DFT results

Al5Co6W (space group Cmmm), without spin polarization by v2-sregTM -> theoretical Eg 0.00 eV
Co(BC4N4)2·2H2O (space group C2) by r2SCAN+rVV10 -> first-order pressure coefficient of the electronic gap -16.8 meV/GPa, theoretical V(dE_g/dV) 0.37 eV, theoretical logarithmic volume derivative of the minimum direct bandgap 0.44 eV, relative change in magnetic moment per unit volumetric strain, (dM/M)/(dV/V) -0.01, bulk modulus B 21.8 GPa
La4BiAsSe2 (space group P2/m) by r2SCAN+rVV10 -> stiffness coefficient c11 113 GPa, stiffness coefficient c12 35.1 GPa, stiffness coefficient c13 51.3 GPa, stiffness coefficient c22 117 GPa, stiffness coefficient c23 52.5 GPa, stiffness coefficient c33 99.8 GPa
Au6CaY2 (space group P6/mmm) by DFT (r2SCAN) -> resistivity–mean free path product along the worst axis 20.7 ×10⁻¹⁶ Ω m²